Within Boltzmann equation in the hybrid HSE06, with Hg's mass set to 112.4, Hg4SeS3 [R3m] (temperature: 300, mass of: Hg, mass: 112.4) is found to have a mean relative phonon linewidth at 300 K (BTE, HSE06, one element's mass changed) of 7.40 %, a relative coherence contribution to the lattice thermal conductivity at 300 K (BTE, HSE06, mass of one element modified) of 12.00 %, a Γ_4ph/Γ_total of heat-carrying modes (300 K, BTE, HSE06, modified mass for one element) of 47.0 % and a Λ50% of κL accumulation (300 K, BTE, HSE06, one element's mass changed) of 39.5 nm.